Calculated properties

orthorhombic Sr3In2P4 (space group No. 58), missing In atom by r²SCAN+rVV10 with HSE06 band edges -> zero phonon line (hole capture at charge -3) 0.89 eV, relaxation energy (hole capture at charge -3) 0.24 eV, mean phonon energy (hole capture at charge -3) 19 meV, lower bound on the Huang Rhys factor (hole capture at charge -3) 12.5, classical barrier to nonradiative capture (hole capture at charge -3) 0.44 eV, emission peak if radiative (hole capture at charge -3) 0.65 eV
olivine-type Mg2SiSe4, N incorporated on the Se sublattice, 4c position, (x, y, z) = (0.07, 0.25, 0.74) by r²SCAN with HSE06 band edges (remark: further charges may be stable) -> zero phonon line (electron capture at charge 0) 2.47 eV, relaxation energy (electron capture at charge 0) 0.58 eV, mean phonon energy (electron capture at charge 0) 31 meV, lower bound on the Huang Rhys factor (electron capture at charge 0) 18.9, classical barrier to nonradiative capture (electron capture at charge 0) 1.54 eV, emission peak if radiative (electron capture at charge 0) 1.89 eV